Q: What does r2SCAN give for ordered W₀.₂₅Mo₀.₇₅Re (C2)?
A: The ρ is 16.45 g/cm3, the energy relative to competing phases is 52 meV/atom, the cohesive energy (E_coh) is 6.85 eV per atom and the DOS at the Fermi level is 0.93 per eV per atom.

Q: What does HSE06 + spin-orbit coupling give for CaGa2As2 (P63/mmc)?
A: The thermopower of the undoped material at 600 K assuming DOS-proportional scattering is 334 uV/K and the thermopower of the undoped material at 900 K assuming DOS-proportional scattering is 241 uV/K.

Q: What does r²SCAN shifted to the HSE06 gap + spin-orbit coupling give for PbLu2S4 (Pnma)?
A: The index of refraction along a at a wavelength of 589 nm is 2.93, the refractive index along the b axis at 589 nm is 2.93 and the nc(589 nm) is 2.94.

Q: What does r²SCAN+rVV10 give for the YCl₃ bilayer?
A: The interlayer separation energy is 0.14 J m-2, the shear stiffness is 8.6 GPa/nm and the vdW gap between facing atomic planes is 2.961 Å.

Q: What does r2SCAN give for MgSiF₆ (R3̄)?
A: The static dielectric constant κ is 4.4.

Task: estimate the r2SCAN result for Mg₂InTaO₆ (R3).
Answer: stiffness matrix element C15 -5.5 GPa

Q: What does r2SCAN give for YOF (Pnma)?
A: The static dielectric constant κ is 13.2.

Task: estimate the SOGGA result for Li on the Mg site (Li_Mg) in ordered SrMg₀.₅Zn₀.₅ (Fm3̄m) (1 in 8).
Answer: near-Fermi-level density of states (DOS, window half-width ≈ 0.4 eV) 0.824 states/eV per atom

Q: What does r2SCAN give for La₈Rh₃Ir (Cm) (remark: elastically unstable)?
A: The stiffness matrix element C46 is -1.5 GPa.

Q: What does r2SCAN give for Hf4Ni15Al (P4/mmm)?
A: The shortest Ni–Al bond length is 2.48 Å, the shortest Ni–Ni distance is 2.48 Å and the shortest Hf–Ni bond length is 2.59 Å.

Task: estimate the r²SCAN+rVV10 result for Sr2GeSb2 (P21/c).
Answer: formation energy relative to the convex hull 36 meV/atom, cohesive energy (E_coh) 3.60 eV per atom, ρ 5.07 g/cm3 and formation energy per atom including spin-orbit coupling -0.895 eV per atom

Task: estimate the r2SCAN result for Gd₃Ru (Pnma).
Answer: volume scaling exponent of the magnetic moment 0.11 and bulk modulus under hydrostatic loading 54.0 GPa

Task: estimate the r²SCAN+rVV10 result for claudetite I (As₂O₃).
Answer: formation energy relative to the convex hull 102 meV/atom, cohesive energy (E_coh) 4.13 eV per atom and ρ 4.33 g/cm3
As measured, it has a cohesive energy of 4.1007 eV per atom (claudetite, 0 K) and a density of 4020 kg/m³ (monoclinic (claudetite II)).

Q: What does r2SCAN give for Sc₂Ni₃Si₅ (Ibam)?
A: The worst-axis ρ0λ is 32.5 ×10⁻¹⁶ Ω m².

Task: estimate the r²SCAN with HSE06 band edges result for a native Se interstitial (Seᵢ) in ordered CaSe₀.₂S₀.₈ (C2/m).
Answer: number of unpaired electrons in the +2 charge state 0.00, number of unpaired electrons in the +1 charge state 1 and number of unpaired electrons in the 0 charge state 0.00

Task: estimate the r2SCAN result for Sc2MgIr3 (Cmmm).
Answer: Re εr at 633 nm wavelength -8.1 and ε2 at 633 nm 16

Task: estimate the r²SCAN with hybrid band edges result for the amorphous Y₀.₈Ca₀.₂O₁.₄/GaN insulator-semiconductor interface (remark: a learned potential made the glass; this method failed a lab check: barrier for electrons).
Answer: conduction band offset (barrier for electrons) 1.399 eV

Q: What does HSE06 give for La₈AgAuAl₂ (I4/mmm) (+4.5% shear strain between [100] and [001])?
A: The near-Fermi-level density of states (DOS, window half-width ≈ 0.4 eV) is 0.776 states/eV per atom, the energy difference ΔE with respect to the unstrained lattice is 5.712 meV/atom and the shearing stress (τ) is 1.326 GPa.

Task: estimate the r²SCAN+rVV10 shifted to the HSE06 gap result for C₂₅H₃₅NO₄ (P1).
Answer: long-wavelength index of refraction 1.66, optical permittivity ε_opt 2.75, n at 589 nm 1.69, optical anisotropy Δn in the long-wavelength limit 0.146, birefringence value (Δn) at λ = 589 nm 0.173 and reciprocal dispersive power 31

Q: What does rVV10 give for HSbS₂ (C2/m)?
A: The average electron effective mass is 0.40 m0.

Task: estimate the HSE06 result for Bi substituting for Se in Cu2HgSnSe2Te2 (C2) (1 in 8).
Answer: near-Fermi-level density of states (DOS, window half-width ≈ 0.4 eV) 0.114 states/eV per atom

Task: estimate the r2SCAN result for 2H-AgGaO₂ (P6₃/mmc) (at 300 K).
Answer: median mean free path (MFP) of heat-conducting phonons 47 nm, median velocity of the phonons responsible for heat conduction 3.6 km s⁻¹ and median relaxation time τ of the heat carriers 13 ps

Q: What does r²SCAN+U give for PtVO₄ (P4̄2₁m)?
A: The ρ is 8.29 g/cm3 and the energy relative to competing phases is -7 meV/atom.

Task: estimate the r²SCAN+rVV10 result for RbBeInI₄ (P2₁/m).
Answer: shortest Be–I bond length 2.40 Å, shortest In–I bond length 3.40 Å and shortest Rb–I bond length 3.63 Å